{"compound": "Ni4HfSc2Si4", "space_group": "#71", "method": "r2SCAN", "interband contribution to ε2 at 3 eV": 14, "interband contribution to ε2 at 5 eV": 10}
{"compound": "Zn2AuSr2", "space_group": "#12", "method": "r2SCAN", "interband contribution to ε2 at 0.5 eV": 106, "interband contribution to ε2 at 0.75 eV": 55, "interband contribution to ε2 at 1 eV": 33, "interband contribution to ε2 at 1.25 eV": 22, "interband contribution to ε2 at 1.5 eV": 15, "interband contribution to ε2 at 2 eV": 7.7}
{"compound": "BiInTi4N2", "space_group": "#187", "method": "r2SCAN", "interband contribution to ε2 at 3 eV": 11, "interband contribution to ε2 at 5 eV": 13}
{"compound": "PbPd2Pr2", "space_group": "#127", "method": "r2SCAN", "interband contribution to ε2 at 3 eV": 16, "interband contribution to ε2 at 5 eV": 6.9}
{"compound": "Sc3Au11", "space_group": "Immm", "method": "r2SCAN", "interband contribution to ε2 at 3 eV": 12, "interband contribution to ε2 at 5 eV": 7.0}
{"compound": "IrCa2Si2", "space_group": "#127", "method": "r2SCAN", "interband contribution to ε2 at 0.5 eV": 11, "interband contribution to ε2 at 0.75 eV": 7.6, "interband contribution to ε2 at 1 eV": 19, "interband contribution to ε2 at 1.25 eV": 20, "interband contribution to ε2 at 1.5 eV": 11, "interband contribution to ε2 at 2 eV": 13}
{"compound": "YCoCuSi2", "space_group": "I-4m2", "method": "r2SCAN", "interband contribution to ε2 at 3 eV": 12, "interband contribution to ε2 at 5 eV": 10}
{"compound": "Ga2IrRhTi2Li2", "space_group": "#115", "method": "r2SCAN", "interband contribution to ε2 at 3 eV": 11, "interband contribution to ε2 at 5 eV": 9.1}
{"compound": "ZnIr2RuMg2Y3", "space_group": "#38", "method": "r2SCAN", "interband contribution to ε2 at 3 eV": 14, "interband contribution to ε2 at 5 eV": 6.1}
{"compound": "Ru3Mn5", "space_group": "#47", "method": "r2SCAN", "interband contribution to ε2 at 0.5 eV": 85, "interband contribution to ε2 at 0.75 eV": 60, "interband contribution to ε2 at 1 eV": 45, "interband contribution to ε2 at 1.25 eV": 34, "interband contribution to ε2 at 1.5 eV": 27, "interband contribution to ε2 at 2 eV": 20}
{"compound": "PtLa5Te4", "space_group": "#139", "method": "r2SCAN+rVV10", "interband contribution to ε2 at 0.5 eV": 67, "interband contribution to ε2 at 0.75 eV": 22, "interband contribution to ε2 at 1 eV": 9.9, "interband contribution to ε2 at 1.25 eV": 7.8, "interband contribution to ε2 at 1.5 eV": 4.8, "interband contribution to ε2 at 2 eV": 3.8}
{"compound": "BiSr2S4", "space_group": "#55", "method": "r2SCAN+rVV10", "interband contribution to ε2 at 0.5 eV": 0.33, "interband contribution to ε2 at 0.75 eV": 4.3, "interband contribution to ε2 at 1 eV": 6.2, "interband contribution to ε2 at 1.25 eV": 7.1, "interband contribution to ε2 at 1.5 eV": 4.2, "interband contribution to ε2 at 2 eV": 0.82}
{"compound": "Be2Ta3", "space_group": "#127", "method": "r2SCAN", "interband contribution to ε2 at 3 eV": 13, "interband contribution to ε2 at 5 eV": 11}
{"compound": "PrAsSe", "space_group": "#129", "method": "r2SCAN", "interband contribution to ε2 at 3 eV": 3.7, "interband contribution to ε2 at 5 eV": 12}
{"compound": "Pt9YSr2", "space_group": "#166", "method": "r2SCAN", "interband contribution to ε2 at 3 eV": 12, "interband contribution to ε2 at 5 eV": 5.7}
{"compound": "TiAs2-type hafnium diantimonide", "method": "r2SCAN", "interband contribution to ε2 at 0.5 eV": 38, "interband contribution to ε2 at 0.75 eV": 41, "interband contribution to ε2 at 1 eV": 38, "interband contribution to ε2 at 1.25 eV": 34, "interband contribution to ε2 at 1.5 eV": 28, "interband contribution to ε2 at 2 eV": 24}
{"compound": "Sc3CO2", "space_group": "#71", "method": "r2SCAN", "interband contribution to ε2 at 0.5 eV": 11, "interband contribution to ε2 at 0.75 eV": 2.7, "interband contribution to ε2 at 1 eV": 1.1, "interband contribution to ε2 at 1.25 eV": 0.56, "interband contribution to ε2 at 1.5 eV": 0.33, "interband contribution to ε2 at 2 eV": 0.89}
{"compound": "Ru2SmSi2", "space_group": "#139", "method": "r2SCAN", "interband contribution to ε2 at 0.5 eV": 39, "interband contribution to ε2 at 0.75 eV": 30, "interband contribution to ε2 at 1 eV": 16, "interband contribution to ε2 at 1.25 eV": 14, "interband contribution to ε2 at 1.5 eV": 9.7, "interband contribution to ε2 at 2 eV": 16}
{"compound": "ZrCu6Si2", "space_group": "P4/mmm", "method": "r2SCAN", "interband contribution to ε2 at 3 eV": 15, "interband contribution to ε2 at 5 eV": 8.0}
{"compound": "Co2N (dicobalt nitride)", "space_group": "#65", "method": "r2SCAN", "interband contribution to ε2 at 3 eV": 15, "interband contribution to ε2 at 5 eV": 7.8}
{"compound": "Cu6Pd6Ca", "space_group": "#71", "method": "r2SCAN", "interband contribution to ε2 at 0.5 eV": 82, "interband contribution to ε2 at 0.75 eV": 27, "interband contribution to ε2 at 1 eV": 21, "interband contribution to ε2 at 1.25 eV": 24, "interband contribution to ε2 at 1.5 eV": 25, "interband contribution to ε2 at 2 eV": 17}
{"compound": "Pt6CoTi", "space_group": "#123", "method": "r2SCAN", "interband contribution to ε2 at 3 eV": 22, "interband contribution to ε2 at 5 eV": 6.1}
{"compound": "PdRuTi2", "space_group": "#123", "method": "r2SCAN", "interband contribution to ε2 at 3 eV": 24, "interband contribution to ε2 at 5 eV": 13}
{"compound": "In3Ag3Sc2", "space_group": "#47", "method": "r2SCAN", "interband contribution to ε2 at 3 eV": 11, "interband contribution to ε2 at 5 eV": 7.1}